With r²SCAN+rVV10, we obtain for SiGe5 in P-4m2 a unit-cell volume (12 atoms) of 265.2 Å³ and a volume per atom of 22.10 Å³.
With r2SCAN meta-GGA, we obtain for KAlBi in C2/c a unit-cell volume (156 atoms) of 5477 Å³.
Calculations on CoNiP in P4/nmm with r2SCAN meta-GGA yield a unit-cell volume (Z = 2) of 63.96 Å³.
Calculations on LaAgAuGa2 in P4/nmm with r²SCAN+rVV10 yield a unit-cell volume (Z = 2) of 207.2 Å³.
Calculations on CsAuH3 in I4/mmm with r²SCAN+rVV10 yield a unit-cell volume of 355.2 Å³, a number of formula units Z of 4 and a volume per atom of 17.76 Å³.
Calculations on GaAl2BP4 in P3m1 with HSE06 hybrid DFT yield a unit-cell volume (8 atoms) of 145.9 Å³ and a volume per atom of 18.24 Å³.
With r2SCAN meta-GGA, we obtain for Ti2Pt3 in Cmcm a unit-cell volume of 311.8 Å³, a number of formula units Z of 4 and a volume per atom of 15.59 Å³.
Calculations on Na2InAlTe4 in I-4 with r²SCAN+rVV10 yield a unit-cell volume (16 atoms) of 560.0 Å³.
With r²SCAN+rVV10, we obtain for Mg5Pd5Sb in R3m a unit-cell volume (hexagonal axes) of 547.1 Å³ and a number of atoms in the cell of 33.
With DFT (PBE), we obtain for Ba3BiN in Pm-3m a unit-cell volume of 172.3 Å³, a number of atoms in the cell of 5 and a volume per atom of 34.47 Å³.
With DFT (PBEsol), we obtain for Ba3ZnTa2O9 in P-3m1 a unit-cell volume of 203.4 Å³ and a number of atoms in the cell of 15.
With r2SCAN meta-GGA, we obtain for YCu5O4 in P2/c a unit-cell volume (20 atoms) of 263.8 Å³.
With r2SCAN meta-GGA, we obtain for KInCl4 in I-4 (remark: doubtful) a unit-cell volume (Z = 2) of 390.1 Å³.
With r2SCAN meta-GGA, we obtain for KGaGeSeS3 in P1 a unit-cell volume of 194.0 Å³ and a number of formula units Z of 1.
Calculations on GaAl2 in C2/c with PET-OMAD-S (machine-learned potential) yield a unit-cell volume (12 atoms) of 197.7 Å³.
With SevenNet-0 (machine-learned potential), we obtain for NiGe3S4 in Pmmm a unit-cell volume of 145.9 Å³, a number of formula units Z of 1 and a volume per atom of 18.24 Å³.
Calculations on ordered NbTe1.75S0.25 in P3m1 with r²SCAN+D3(BJ) yield a unit-cell volume (12 atoms) of 304.4 Å³ and a volume per atom of 25.36 Å³.
Calculations on ScTi3V4W4B8C4 in Pmm2 with r2SCAN meta-GGA yield a unit-cell volume (24 atoms) of 241.2 Å³.
Calculations on YInGaAlN4 in Pm with r2SCAN meta-GGA yield a unit-cell volume of 108.0 Å³, a number of formula units Z of 1 and a volume per atom of 13.50 Å³.
Calculations on TiV2C2 in Immm with DFT (PBEsol) yield a unit-cell volume of 108.3 Å³, a number of atoms in the cell of 10 and a volume per atom of 10.83 Å³.
With r²SCAN+rVV10, we obtain for Cs3RbPb2Sn2 in C2 a unit-cell volume of 1503 Å³ and a number of formula units Z of 4.
Calculations on cesium hexafluoroaurate (CsAuF6) in R-3 with vdW-DF-C09 yield a unit-cell volume (hexagonal axes) of 377.8 Å³ and a number of atoms in the cell of 24.
Calculations on Sr2CuO2Br2 in I4/mmm with r²SCAN+rVV10 yield a unit-cell volume (Z = 2) of 271.9 Å³.
With r2SCAN meta-GGA, we obtain for WNi5Rh2 in C2/m a unit-cell volume (16 atoms) of 192.6 Å³.
Calculations on Na2PbSCl2 in I4/mmm with r2SCAN meta-GGA yield a unit-cell volume (Z = 2) of 294.2 Å³.
Calculations on KNa5Nb2O8 in P-4 with r2SCAN meta-GGA yield a unit-cell volume (16 atoms) of 268.3 Å³.
With r2SCAN meta-GGA, we obtain for Al2B5 in Cmmm a unit-cell volume (28 atoms) of 247.2 Å³ and a volume per atom of 8.830 Å³.
Calculations on Co2CuAl3 in Cmmm with mBEEF yield a unit-cell volume (Z = 2) of 139.8 Å³ and a volume per atom of 11.65 Å³.
With HSE06 hybrid DFT, we obtain for Ag2Cd2In2TeSe5 in P1 a unit-cell volume (12 atoms) of 354.3 Å³ and a volume per atom of 29.53 Å³.
Calculations on NbCo2Ir in Fm-3m with LAK yield a unit-cell volume (Z = 4) of 228.7 Å³.
With DFT (PBEsol), we obtain for CaCu5-type YCu5 a unit-cell volume of 85.96 Å³, a number of atoms in the cell of 6 and a volume per atom of 14.33 Å³.
With DFT (PBE), we obtain for antimony(III) oxide (Sb2O3) in P3 a unit-cell volume of 637.6 Å³ and a number of atoms in the cell of 20.